With r2SCAN+rVV10, we obtain for a-Si0.47Al0.29Li0.17Ba0.07O1.53 (remark: a learned potential made the glass) a vibrational entropy at 300 K of 1.85 k_B per atom and a zero-point energy of 93.4 meV/atom.

Calculations on amorphous Al38B37Si25 oxide with r2SCAN+rVV10 (remark: a learned potential made the glass) yield a vibrational entropy at 300 K of 1.64 k_B per atom and a zero-point energy of 108 meV/atom.

With r2SCAN+rVV10, we obtain for a-Te0.89As0.11 (remark: a learned potential made the glass) a vibrational entropy at 300 K of 6.16 k_B per atom and a zero-point energy of 16.8 meV/atom.

Calculations on amorphous boron lanthanum silicon oxynitride (B0.56La0.37Si0.07O0.934N0.4) with r2SCAN+rVV10 (remark: a learned potential made the glass) yield a vibrational entropy at 300 K of 2.09 k_B per atom and a zero-point energy of 99.7 meV/atom.

With r2SCAN+rVV10, we obtain for a-Si0.59B0.31Ti0.1O1.85 (remark: a learned potential made the glass; the cells have voids) a vibrational entropy at 300 K of 1.74 k_B per atom and a zero-point energy of 109 meV/atom.

With r2SCAN+rVV10, we obtain for amorphous boron-nitrogen (50 at.% B and 50 at.% N, density 2.735 g/cm³) (remark: a learned potential made the glass) a vibrational entropy at 300 K of 0.730 k_B per atom and a zero-point energy of 148 meV/atom.

With r2SCAN+rVV10, we obtain for a-Se0.53Te0.25Ge0.22 (remark: a learned potential made the glass) a vibrational entropy at 300 K of 5.20 k_B per atom and a zero-point energy of 25.3 meV/atom.

With r2SCAN+rVV10, we obtain for a-S0.74Ga0.26 (remark: a learned potential made the glass) a vibrational entropy at 300 K of 3.73 k_B per atom and a zero-point energy of 41.8 meV/atom.

With r2SCAN+rVV10, we obtain for glassy C<sub>76</sub>Si<sub>13</sub>H<sub>11</sub> (density 2.265 g/cm³) (remark: a learned potential made the glass) a vibrational entropy at 300 K of 0.860 k_B per atom and a zero-point energy of 161 meV/atom.

Calculations on amorphous Zr59Ta34Ni7 with r2SCAN meta-GGA (remark: a learned potential made the glass) yield a vibrational entropy at 300 K of 4.86 k_B per atom and a zero-point energy of 23.6 meV/atom.

Calculations on amorphous Mg0.7Zn0.27Ag0.03 alloy with r2SCAN meta-GGA (remark: a learned potential made the glass) yield a vibrational entropy at 300 K of 4.17 k_B per atom and a zero-point energy of 30.7 meV/atom.

With r2SCAN+rVV10, we obtain for a-S0.39Sb0.33Te0.17Ag0.11 (remark: a learned potential made the glass) a vibrational entropy at 300 K of 5.10 k_B per atom and a zero-point energy of 26.2 meV/atom.

Calculations on a-Se0.85Sb0.15 with r2SCAN+rVV10 (remark: a learned potential made the glass) yield a vibrational entropy at 300 K of 5.44 k_B per atom and a zero-point energy of 23.0 meV/atom.

With r2SCAN+rVV10, we obtain for amorphous hafnium aluminum oxynitride (Hf0.73Al0.27O1.427N0.292) (remark: a learned potential made the glass) a vibrational entropy at 300 K of 2.24 k_B per atom and a zero-point energy of 73.3 meV/atom.

With r2SCAN+rVV10, we obtain for amorphous silicon magnesium oxynitride (Si0.86Mg0.14O1.353N0.338) (remark: a learned potential made the glass) a vibrational entropy at 300 K of 1.59 k_B per atom and a zero-point energy of 103 meV/atom.

With r2SCAN+rVV10, we obtain for amorphous silicon lanthanum boron oxynitride (Si0.71La0.18B0.11O1.193N0.441) (remark: a learned potential made the glass) a vibrational entropy at 300 K of 1.79 k_B per atom and a zero-point energy of 100 meV/atom.